Computed values

formula  space group  theory  isochoric molar heat capacity at 50 K [J/(mol K)]  isochoric molar heat capacity at 100 K [J/(mol K)]  isochoric molar heat capacity at 200 K [J/(mol K)]  isochoric molar heat capacity at 298 K [J/(mol K)]  isochoric molar heat capacity at 600 K [J/(mol K)]  isochoric molar heat capacity at 1000 K [J/(mol K)]
Ga$_{2}$MnO$_{4}$  I$\bar{4}$, no. 82  r2SCAN+U  23.8  57.4  104.3  131.6  161.0  169.4
SbO$_{5}$As  C2/c, no. 15  r2SCAN meta-GGA  17.5  49.7  95.9  123.2  156.1  167.3
CrMnF$_{4}$  P2$_{1}$/c, no. 14  r2SCAN+U  27.6  67.8  112.2  129.6  144.0  147.6
Dy$_{4}$B$_{6}$O$_{15}$  C2/c, no. 15  r2SCAN meta-GGA  50  130  262  365  522  582
AlIn$_{2}$P$_{3}$  I$\bar{4}$m2, no. 119  r2SCAN meta-GGA  34.2  69.6  114.0  131.4  144.6  147.6
Mo$_{2}$NaK$_{3}$O$_{8}$  C2/c, no. 15  r2SCAN meta-GGA  94  174  245  279  323  339
NiCrO$_{4}$·H$_{2}$O  C2/c, no. 15  r2SCAN+U  20.7  57.6  108.0  136.8  179.1  198.9
CrBa$_{3}$O$_{6}$  Cmc2$_{1}$, no. 36  r2SCAN meta-GGA  71  122  176  202  233  243